* Hg3PaSe2F6 (C2/m): r²SCAN+rVV10 formation energy relative to the convex hull 35 meV atom⁻¹, cohesive energy Ec 3.96 eV/atom, density 7.92 g/cm³, ΔEf with SOC -2.311 eV/atom
* Ti2MgCaO6 (C2/c): r²SCAN formation energy relative to the convex hull 71 meV atom⁻¹, cohesive energy Ec 6.29 eV/atom, density 3.40 g/cm³
* AgCs5F (C2/c): r²SCAN formation energy relative to the convex hull 67 meV atom⁻¹, cohesive energy Ec 1.77 eV/atom, density 2.31 g/cm³
* ordered Cs1.5Rb0.5MnCl4 (P-3m1): r²SCAN+U+rVV10 formation energy relative to the convex hull 82 meV atom⁻¹, density 2.98 g/cm³
* C16H14N6O (P-1): r²SCAN+rVV10 formation energy relative to the convex hull 283 meV atom⁻¹, cohesive energy Ec 5.05 eV/atom, density 1.43 g/cm³
* Na2ErYTe4 (P2/m): r²SCAN+rVV10 (remark: 4f levels left out) formation energy relative to the convex hull 0.0 meV atom⁻¹, density 5.48 g/cm³, ΔEf with SOC -1.551 eV/atom
* In4Hg3Cl4 (Amm2): r²SCAN+rVV10 formation energy relative to the convex hull 55 meV atom⁻¹, cohesive energy Ec 2.33 eV/atom, density 6.51 g/cm³, ΔEf with SOC -0.665 eV/atom
* NaPb2PuO6 (R3): r²SCAN+U formation energy relative to the convex hull 138 meV atom⁻¹, density 8.48 g/cm³
* tetragonal HgAg2I4: r²SCAN+rVV10 formation energy relative to the convex hull 5 meV atom⁻¹, cohesive energy Ec 2.13 eV/atom, density 6.03 g/cm³, ΔEf with SOC -0.282 eV/atom [expt.: density = 6.1 g/cm³ (298 K)]
* HfSr2Te4 (Pbam): r²SCAN+rVV10 formation energy relative to the convex hull 86 meV atom⁻¹, cohesive energy Ec 4.44 eV/atom, density 5.92 g/cm³, ΔEf with SOC -1.492 eV/atom
* C16H12N2O2 (P-1): r²SCAN+rVV10 formation energy relative to the convex hull 214 meV atom⁻¹, cohesive energy Ec 5.31 eV/atom, density 1.55 g/cm³
* CuYCaSeS2 (Cmcm): r²SCAN formation energy relative to the convex hull 11 meV atom⁻¹, cohesive energy Ec 4.92 eV/atom, density 4.24 g/cm³
* AuAgSe (Cc): r²SCAN+rVV10 formation energy relative to the convex hull 78 meV atom⁻¹, cohesive energy Ec 3.26 eV/atom, density 8.59 g/cm³, ΔEf with SOC -0.019 eV/atom
* AuTlCl4 (C2/c): r²SCAN+rVV10 formation energy relative to the convex hull 0.0 meV atom⁻¹, cohesive energy Ec 2.70 eV/atom, density 5.56 g/cm³, ΔEf with SOC -0.772 eV/atom
* MoGdCa2O6 (P21/c): r²SCAN+U formation energy relative to the convex hull 42 meV atom⁻¹, density 5.42 g/cm³
* C6H14ClNO3Zn (P-1): r²SCAN+rVV10 formation energy relative to the convex hull 157 meV atom⁻¹, cohesive energy Ec 4.12 eV/atom, density 1.86 g/cm³
* ScYLa2Se6 (P21/c): r²SCAN+rVV10 formation energy relative to the convex hull 15 meV atom⁻¹, cohesive energy Ec 5.55 eV/atom, density 5.48 g/cm³
* ordered Mg0.5Cd0.5NpO4 (Cmmm): r²SCAN formation energy relative to the convex hull 8 meV atom⁻¹, cohesive energy Ec 5.60 eV/atom, density 7.76 g/cm³, ΔEf with SOC -2.790 eV/atom
* RbNpCl6 (P-31c): r²SCAN+rVV10 formation energy relative to the convex hull 26 meV atom⁻¹, cohesive energy Ec 3.71 eV/atom, density 3.46 g/cm³, ΔEf with SOC -1.992 eV/atom
* ZrCa2Se4 (Pbam): r²SCAN+rVV10 formation energy relative to the convex hull 53 meV atom⁻¹, cohesive energy Ec 4.99 eV/atom, density 4.50 g/cm³
* TiCs3F8 (Cmcm): r²SCAN formation energy relative to the convex hull 31 meV atom⁻¹, cohesive energy Ec 4.29 eV/atom, density 3.86 g/cm³
* CsNpVBr6 (P312): r²SCAN+U+rVV10 formation energy relative to the convex hull 88 meV atom⁻¹, density 4.22 g/cm³, ΔEf with SOC -1.648 eV/atom
* SnBaSeS (P63mc): r²SCAN+rVV10 formation energy relative to the convex hull 147 meV atom⁻¹, cohesive energy Ec 4.22 eV/atom, density 4.61 g/cm³, ΔEf with SOC -1.347 eV/atom
* KLi6IrO6 (R-3m): r²SCAN formation energy relative to the convex hull 0.0 meV atom⁻¹, cohesive energy Ec 4.22 eV/atom, density 4.48 g/cm³, ΔEf with SOC -1.767 eV/atom
* K2PaBr6 (P21/c): r²SCAN+rVV10 formation energy relative to the convex hull 0.0 meV atom⁻¹, cohesive energy Ec 3.83 eV/atom, density 4.17 g/cm³, ΔEf with SOC -1.870 eV/atom
* PbRuF7 (P-1): r²SCAN+rVV10 formation energy relative to the convex hull 0.0 meV atom⁻¹, cohesive energy Ec 4.03 eV/atom, density 6.19 g/cm³, ΔEf with SOC -2.210 eV/atom
* SeS2 (C2): r²SCAN+rVV10 formation energy relative to the convex hull 65 meV atom⁻¹, cohesive energy Ec 2.89 eV/atom, density 2.93 g/cm³
* AuK4Br2Cl (P2/m): r²SCAN+rVV10 formation energy relative to the convex hull 43 meV atom⁻¹, cohesive energy Ec 3.06 eV/atom, density 3.35 g/cm³, ΔEf with SOC -1.568 eV/atom
* Sc4Cu3Ba3O12 (I4/mcm): r²SCAN formation energy relative to the convex hull 0.0 meV atom⁻¹, cohesive energy Ec 5.88 eV/atom, density 5.44 g/cm³
* HfCu2TeSe2 (C2/m): r²SCAN formation energy relative to the convex hull 81 meV atom⁻¹, cohesive energy Ec 4.31 eV/atom, density 7.37 g/cm³, ΔEf with SOC -0.730 eV/atom
* C16H12N2O3 (P-1): r²SCAN+rVV10 formation energy relative to the convex hull 219 meV atom⁻¹, cohesive energy Ec 5.30 eV/atom, density 1.51 g/cm³
* NbCoMg30O32 (P4/mmm): r²SCAN+U formation energy relative to the convex hull 69 meV atom⁻¹, density 3.83 g/cm³